{"formula": "Ti3NbMoGe3", "sg": "P4mm, No. 99", "xc": "DFT-HSE06", "DOS near E_F (about ±0.2 eV) [states/eV per atom]": 0.327, "spin polarization P close to the Fermi level [%]": 8.94, "largest local magnetic moment (spin contribution) [μ_B]": 0.847}
{"formula": "RhNi4Al5", "sg": "P4/mmm, No. 123", "case": "(110) facet, slab thickness = 8.2 Å", "xc": "vdW-DF3-opt2", "DOS near E_F (about ±0.2 eV) [states/eV per atom]": 0.529}
{"formula": "SrAgZn", "sg": "P4/nmm, No. 129", "xc": "DFT (LDA)", "DOS near E_F (about ±0.2 eV) [states/eV per atom]": 0.562}
{"formula": "ZrRhPdCu", "sg": "Pmmm, No. 47", "xc": "DFT-PBEsol", "DOS near E_F (about ±0.2 eV) [states/eV per atom]": 0.206, "mean Fermi velocity ⟨v_F⟩ [10⁵ m/s]": 3.995, "shear modulus (VRH average) [GPa]": 88.18, "modulus of elasticity (Hill average) [GPa]": 229.7, "direction-averaged Drude plasma frequency [eV]": 2.872, "direction-averaged ρλ [10⁻¹⁶ Ω m²]": 35.97}